Computed values

C8H12CaN2O8 (space group P21/c); r2SCAN+rVV10; bulk modulus B: 33 GPa
CsF7Rh2 (space group C2/c); HSE06; computed minimum direct energy gap: 3.18 eV; computed band gap including spin-orbit coupling: 3.17 eV
Pb3(PO4)2 (space group C2/c); r²SCAN; static dielectric constant ε0: 19
O4SeTe (space group Cc), N-on-O substitution (N_O), lattice site 4a (0.19 0.39 0.18), growth environment most favourable for its incorporation; r2SCAN with HSE06 band edges (remark: further charges may be stable); formation energy for EF in the middle of the band gap: 3.00 eV
N2SeZr2 (space group P63/mmc); r²SCAN; enthalpy of formation: -1.9 eV per atom
LaMgScZn (space group P4mm); r²SCAN; free-carrier plasma energy without interband screening: 2.78 eV; lowest bare plasma energy over all polarisations: 2.62 eV; first (lowest) plasmon energy: 11.58 eV; plasmonic quality factor −ε1/ε2 at 633 nm: 0.43; opaque-surface solar absorptance α_sol: 37 %; luminous transmittance of a 10 nm thick film: 27 %
Fe11ReY (space group Imm2); r2SCAN+DMFT at 600 K with a fixed double counting, paramagnetic; PM-state E_gap (DMFT): 0.0 eV; largest DMFT instantaneous on-site magnetic moment (z component): 2.35 μ_B; largest dynamically screened local magnetic moment along a single axis in the paramagnetic phase (DMFT): 1.67 μ_B
NaGdO2 (space group I41/amd); r²SCAN; largest sphere-integrated spin magnetisation: 6.86 μ_B